Calculated properties

Calculations on the yttrium copper fluoride YCuF$_{6}$ in R$\bar{3}$ with r2SCAN yield a vibrational entropy (50 K) of 17.6 J/(mol K), a vibrational entropy (100 K) of 57.6 J/(mol K), a vibrational entropy (200 K) of 135.2 J/(mol K), a vibrational entropy (298 K) of 197.6 J/(mol K), a vibrational entropy (600 K) of 324.0 J/(mol K) and a vibrational entropy (1000 K) of 423.2 J/(mol K).
With r2SCAN, we obtain for Nb3Au2 in I4/mmm a vibrational entropy (50 K) of 21.0 J/(mol K), a vibrational entropy (100 K) of 67.0 J/(mol K), a vibrational entropy (200 K) of 138.0 J/(mol K), a vibrational entropy (298 K) of 184.5 J/(mol K), a vibrational entropy (600 K) of 270.0 J/(mol K) and a vibrational entropy (1000 K) of 333.0 J/(mol K).
Calculations on the mercury cadmium oxide HgCd$_{3}$O$_{4}$ in Pmn2$_{1}$ with r2SCAN yield a vibrational entropy (50 K) of 48.8 J/(mol K), a vibrational entropy (100 K) of 104.0 J/(mol K), a vibrational entropy (200 K) of 189.6 J/(mol K), a vibrational entropy (298 K) of 254.4 J/(mol K), a vibrational entropy (600 K) of 383.2 J/(mol K) and a vibrational entropy (1000 K) of 482.4 J/(mol K).
Calculations on the lithium calcium vanadium oxide LiCaVO$_{4}$ in Cmcm with r2SCAN yield a vibrational entropy (50 K) of 6.3 J/(mol K), a vibrational entropy (100 K) of 28.7 J/(mol K), a vibrational entropy (200 K) of 83.3 J/(mol K), a vibrational entropy (298 K) of 130.2 J/(mol K), a vibrational entropy (600 K) of 232.4 J/(mol K) and a vibrational entropy (1000 K) of 316.4 J/(mol K).
Calculations on CoAl4B2O10 in P21/c with r²SCAN+U yield a vibrational entropy (50 K) of 2 J/(mol K), a vibrational entropy (100 K) of 20 J/(mol K), a vibrational entropy (200 K) of 94 J/(mol K), a vibrational entropy (298 K) of 177 J/(mol K), a vibrational entropy (600 K) of 396 J/(mol K) and a vibrational entropy (1000 K) of 593 J/(mol K).
Calculations on Na2AlSi3O8(OH) in P-1 with r2SCAN yield a vibrational entropy (50 K) of 16 J/(mol K), a vibrational entropy (100 K) of 64 J/(mol K), a vibrational entropy (200 K) of 166 J/(mol K), a vibrational entropy (298 K) of 254 J/(mol K), a vibrational entropy (600 K) of 461 J/(mol K) and a vibrational entropy (1000 K) of 642 J/(mol K).
Calculations on CaPdF6 in P-31c with r2SCAN yield a vibrational entropy (50 K) of 20.8 J/(mol K), a vibrational entropy (100 K) of 60.8 J/(mol K), a vibrational entropy (200 K) of 136.8 J/(mol K), a vibrational entropy (298 K) of 197.6 J/(mol K), a vibrational entropy (600 K) of 321.6 J/(mol K) and a vibrational entropy (1000 K) of 420.0 J/(mol K).
Calculations on Hg3ZnS4 in P-43m with r²SCAN+rVV10 yield a vibrational entropy (50 K) of 80.8 J/(mol K), a vibrational entropy (100 K) of 150.4 J/(mol K), a vibrational entropy (200 K) of 254.4 J/(mol K), a vibrational entropy (298 K) of 325.6 J/(mol K), a vibrational entropy (600 K) of 460.0 J/(mol K) and a vibrational entropy (1000 K) of 560.8 J/(mol K).
With r²SCAN+rVV10, we obtain for C$_{4}$H$_{8}$Cl$_{2}$CoO$_{2}$ in C2/c a vibrational entropy (50 K) of 19 J/(mol K), a vibrational entropy (100 K) of 61 J/(mol K), a vibrational entropy (200 K) of 139 J/(mol K), a vibrational entropy (298 K) of 201 J/(mol K), a vibrational entropy (600 K) of 354 J/(mol K) and a vibrational entropy (1000 K) of 507 J/(mol K).
Calculations on Sm2O2S in P-3m1 with r2SCAN yield a vibrational entropy (50 K) of 9.0 J/(mol K), a vibrational entropy (100 K) of 33.5 J/(mol K), a vibrational entropy (200 K) of 84.0 J/(mol K), a vibrational entropy (298 K) of 123.5 J/(mol K), a vibrational entropy (600 K) of 203.5 J/(mol K) and a vibrational entropy (1000 K) of 265.5 J/(mol K).
With r²SCAN+U, we obtain for Ba2LuFeO6 in Fm-3m a vibrational entropy (50 K) of 16 J/(mol K), a vibrational entropy (100 K) of 62 J/(mol K), a vibrational entropy (200 K) of 156 J/(mol K), a vibrational entropy (298 K) of 232 J/(mol K), a vibrational entropy (600 K) of 389 J/(mol K) and a vibrational entropy (1000 K) of 512 J/(mol K).
Calculations on CaHfWO6 in P-31c with r2SCAN yield a vibrational entropy (50 K) of 17.1 J/(mol K), a vibrational entropy (100 K) of 51.3 J/(mol K), a vibrational entropy (200 K) of 122.4 J/(mol K), a vibrational entropy (298 K) of 182.7 J/(mol K), a vibrational entropy (600 K) of 315.9 J/(mol K) and a vibrational entropy (1000 K) of 424.8 J/(mol K).
Calculations on monoclinic Gd$_{2}$W$_{3}$O$_{12}$ with r2SCAN yield a vibrational entropy (50 K) of 37 J/(mol K), a vibrational entropy (100 K) of 112 J/(mol K), a vibrational entropy (200 K) of 253 J/(mol K), a vibrational entropy (298 K) of 369 J/(mol K), a vibrational entropy (600 K) of 617 J/(mol K) and a vibrational entropy (1000 K) of 819 J/(mol K). In the lab, it shows a standard entropy of 385 J/(mol K) (298 K).
Calculations on the barium magnesium telluride BaMgTe$_{2}$ in Pnma with r²SCAN+rVV10 yield a vibrational entropy (50 K) of 35.2 J/(mol K), a vibrational entropy (100 K) of 82.0 J/(mol K), a vibrational entropy (200 K) of 142.8 J/(mol K), a vibrational entropy (298 K) of 180.8 J/(mol K), a vibrational entropy (600 K) of 249.6 J/(mol K) and a vibrational entropy (1000 K) of 300.4 J/(mol K).
With r2SCAN, we obtain for Hf$_{3}$O$_{3}$N$_{2}$ in Cm a vibrational entropy (50 K) of 11.2 J/(mol K), a vibrational entropy (100 K) of 41.6 J/(mol K), a vibrational entropy (200 K) of 104.8 J/(mol K), a vibrational entropy (298 K) of 159.2 J/(mol K), a vibrational entropy (600 K) of 277.6 J/(mol K) and a vibrational entropy (1000 K) of 374.4 J/(mol K).
Calculations on the platinum tin selenide PtSnSe in Pca2$_{1}$ with r2SCAN yield a vibrational entropy (50 K) of 10.8 J/(mol K), a vibrational entropy (100 K) of 36.6 J/(mol K), a vibrational entropy (200 K) of 78.3 J/(mol K), a vibrational entropy (298 K) of 106.2 J/(mol K), a vibrational entropy (600 K) of 157.2 J/(mol K) and a vibrational entropy (1000 K) of 195.0 J/(mol K).